First-principles data

Formula; Method; Remark; Result
InAs(110)/WSi2 interface; r2SCAN with HSE06 band edges; "this method failed a lab check: a barrier's change between two contacts on one III–V crystal; this method failed a lab check: a barrier's change between two nitrides or other such compounds on Si or Ge"; "n-type Schottky barrier height -0.64 eV; p-type Schottky barrier height 0.89 eV"
Pt(111) on BaO(001) (rock salt structure); r2SCAN+rVV10 with HSE06 band edges; -; n-type Schottky barrier height 2.07 eV
HfGe2 on 6H-SiC(0001); r2SCAN with HSE06 band edges; this method failed its lab check; "n-type Schottky barrier height 0.71 eV; p-type Schottky barrier height 2.20 eV"
orthorhombic PtSi(011) on an orthorhombic GeS(100) substrate; r2SCAN+rVV10 with HSE06 band edges; this method failed a lab check: a barrier's change between two metals on one substrate; "n-type Schottky barrier height 0.63 eV; p-type Schottky barrier height 1.05 eV"